Calculated properties

Calculations on ZrSn2 [Cmcm] with HSE06 yield a cell volume of 274.0 Å³, a number of formula units Z of 4 and a volume per atom of 22.83 Å³.

Calculations on L12 TiZn3 with PBEsol yield a cell volume (4 atoms) of 57.29 Å³ and a volume per atom of 14.32 Å³.

With r²SCAN, we obtain for ZnSn5 [Cmmm] (remark: doubtful: it relaxed to a cell whose proportions differ from the given one's by over 8%) a cell volume (Z = 2) of 307.9 Å³.

With PBEsol, we obtain for Pd4Mn5 [Immm] (remark: not the ground state) a cell volume of 254.3 Å³, a number of atoms in the cell of 18 and a volume per atom of 14.13 Å³.

Calculations on Be2Am2SiO7 [P-421m] with r²SCAN yield a cell volume (Z = 2) of 270.5 Å³.

Calculations on CrPt12In3 [P4/mmm] with r²SCAN yield a cell volume of 253.4 Å³ and a number of formula units Z of 1.

With LDA, we obtain for LiNi2S4 [Fd-3m] a cell volume (56 atoms) of 845.8 Å³.

With MEAM (force field), we obtain for MnFe2Ni3 [Pmmm] a cell volume (Z = 1) of 69.45 Å³.

Calculations on Li2CdSn [P63/mmc] with r²SCAN yield a cell volume (8 atoms) of 174.5 Å³ and a volume per atom of 21.81 Å³.

With r2SCAN+U, we obtain for KMnCl2F [P4/mmm] a cell volume (5 atoms) of 108.4 Å³.

Calculations on ScAuLiAl [F-43m] with r²SCAN yield a cell volume (Z = 4) of 262.5 Å³.

With PBEsol+D3(BJ)+U, we obtain for Cd2HgZnS4 [Pmm2] a cell volume of 180.8 Å³, a number of formula units Z of 1 and a volume per atom of 22.60 Å³.

Calculations on YbAu2In [Fm-3m] with PBE yield a cell volume (16 atoms) of 347.0 Å³.

Calculations on TaCoRh2 [P4/mmm] with HISS yield a cell volume of 53.24 Å³ and a number of formula units Z of 1.

Calculations on MnPt [P4/mmm] with r²SCAN yield a cell volume (Z = 1) of 29.62 Å³.

Calculations on Al2NbO5 [P-1] with r²SCAN yield a cell volume of 361.3 Å³, a number of atoms in the cell of 32 and a volume per atom of 11.29 Å³.